1. PrCo2Ga (P2/m): r²SCAN energy above hull (E_hull) 236 meV/atom, DOS at the Fermi level 0.44 per eV per atom, bare electronic specific heat coefficient γ 4.12 mJ/(mol K²), density 7.67 g cm⁻³, net non-4f magnetic moment 0.97 μB per formula unit
2. Sr4TeS3 (R-3m): r2SCAN+rVV10 entropy of lattice vibrations at 50 K 32.0 J/(mol K), entropy of lattice vibrations at 100 K 104.8 J/(mol K), entropy of lattice vibrations at 200 K 217.6 J/(mol K), entropy of lattice vibrations at 298 K 292.0 J/(mol K), entropy of lattice vibrations at 600 K 428.0 J/(mol K), entropy of lattice vibrations at 1000 K 529.6 J/(mol K)
3. ZrTi5Ga2O2 (Amm2): PBEsol+DMFT electronic heat capacity coefficient 19.30 mJ/(mol K²)
4. CaScNi2As2 (P-3m1), in the unit cell of CaYNi2As2: PBEsol+DMFT electronic heat capacity coefficient 6.942 mJ/(mol K²)
5. Ag2MnAlTe4 (I-4): r2SCAN+rVV10 C_V at 50 K 95.2 J/(mol K), C_V at 100 K 148.8 J/(mol K), C_V at 200 K 182.4 J/(mol K), C_V at 298 K 191.2 J/(mol K), C_V at 600 K 197.6 J/(mol K), C_V at 1000 K 198.4 J/(mol K)
6. Hf0.55Zr0.26Ti0.19O2 glass: r2SCAN+rVV10 (remark: a learned potential made the glass) vibrational entropy at 300 K 2.31 k_B per atom, zero-point energy per atom 69.3 meV/atom
7. LaZn2Al6 (P4/mmm): r²SCAN energy above hull (E_hull) 85 meV/atom, energy of cohesion 3.35 eV atom⁻¹, DOS at the Fermi level 0.54 per eV per atom, bare electronic specific heat coefficient γ 11.43 mJ/(mol K²), density 4.38 g cm⁻³
8. TaFeB4 (P6/mmm), (11-20) facet, t_film = 7.7 Å: PBEsol+DMFT electronic heat capacity coefficient 19.812 mJ/(mol K²)
9. ScNiAlN (P4/nmm), (100) facet, t_film = 8.3 Å: PBEsol+DMFT electronic heat capacity coefficient 5.712 mJ/(mol K²)
10. C15 NbCo2, double counting: fixed, bands: r2scan, kelvin: 600: r2SCAN+DMFT at 600 K with a fixed double counting, paramagnetic energy gap from paramagnetic DMFT 0.0 eV, DMFT mass enhancement 1.30, DMFT Sommerfeld coefficient per mole of formula units 12.6 mJ/(mol K²), largest screened local moment along one axis from paramagnetic DMFT 0.20 μB, maximum root-mean-square z component of the instantaneous local moment in DMFT 1.74 μB; vs measured: NbCo2 (MgCu2 type, Fd-3m): band gap = 0 eV (a metal, no gap), Sommerfeld coefficient = 18.9 mJ/(mol K²)
11. Y2PtO5 (C2/m): PET-MAD, harmonic, on a structure that the potential relaxed and DFT didn't MLIP ratio of the top to the bottom of the first phonon gap (1 if gapless) 1.07, zero-point energy from a machine-learned potential 64.3 meV/atom, vibrational entropy at 298 K from a machine-learning potential 155.2 J/(mol K)
12. Ag2Zn3 (R-3m): r²SCAN energy above hull (E_hull) 45 meV/atom, energy of cohesion 2.04 eV atom⁻¹, DOS at the Fermi level 0.26 per eV per atom, bare electronic specific heat coefficient γ 3.10 mJ/(mol K²), density 8.84 g cm⁻³
13. Y4Pd2Cu (R-3m): r²SCAN energy above hull (E_hull) 80 meV/atom, energy of cohesion 4.61 eV atom⁻¹, DOS at the Fermi level 0.60 per eV per atom, bare electronic specific heat coefficient γ 9.80 mJ/(mol K²), density 6.29 g cm⁻³
14. MgNi3 (P63/mmc), (10-10) surface, 8.9 Å film: PBEsol+DMFT electronic heat capacity coefficient 50.16 mJ/(mol K²)
15. CaOsO4 (Cmcm): r²SCAN energy above hull (E_hull) 0.0 meV/atom, energy of cohesion 5.50 eV atom⁻¹, DOS at the Fermi level 0.37 per eV per atom, bare electronic specific heat coefficient γ 5.22 mJ/(mol K²), density 6.28 g cm⁻³, ΔE_f with SOC -1.909 eV atom⁻¹
16. MgIn4SnSe8 (R3m): r2SCAN+rVV10 entropy of lattice vibrations at 50 K 98 J/(mol K), entropy of lattice vibrations at 100 K 241 J/(mol K), entropy of lattice vibrations at 200 K 447 J/(mol K), entropy of lattice vibrations at 298 K 578 J/(mol K), entropy of lattice vibrations at 600 K 818 J/(mol K), entropy of lattice vibrations at 1000 K 994 J/(mol K)